Calculated properties

orthorhombic Y₂TeSe₂ (Immm), temperature: 600 K
functional: r²SCAN+rVV10
frequency below which phonons contribute 50% of κ_L: 59 1/cm
frequency below which phonons contribute 90% of κ_L: 132 1/cm

KSbO3 (Fd-3m), at 600 K
functional: r²SCAN
frequency below which phonons contribute 50% of κ_L: 104 1/cm
frequency below which phonons contribute 90% of κ_L: 559 1/cm

tetragonal lithium aluminum telluride (I4̄2d), temperature: 300 K
functional: r²SCAN+rVV10
frequency below which phonons contribute 50% of κ_L: 33 1/cm
frequency below which phonons contribute 90% of κ_L: 80 1/cm

orthorhombic Cd₃SeS₂ (Fdd2), temperature: 300 K
functional: r²SCAN+rVV10
frequency below which phonons contribute 50% of κ_L: 28 1/cm
frequency below which phonons contribute 90% of κ_L: 66 1/cm

demicheleite-(Cl) (bismuth sulfochloride), temperature: 300 K
functional: r²SCAN+rVV10
frequency below which phonons contribute 50% of κ_L: 29 1/cm
frequency below which phonons contribute 90% of κ_L: 89 1/cm

Cs3TaS4 (Pnma), at 300 K
functional: r²SCAN+rVV10
frequency below which phonons contribute 50% of κ_L: 22 1/cm
frequency below which phonons contribute 90% of κ_L: 71 1/cm

tetragonal silver copper vanadium selenide (AgCu₂VSe₄) (P4̄2m), temperature: 600 K
functional: r²SCAN
frequency below which phonons contribute 50% of κ_L: 25 1/cm
frequency below which phonons contribute 90% of κ_L: 58 1/cm

CuNiP2O7 (C2), at 300 K
functional: r²SCAN+U
frequency below which phonons contribute 90% of κ_L: 379 1/cm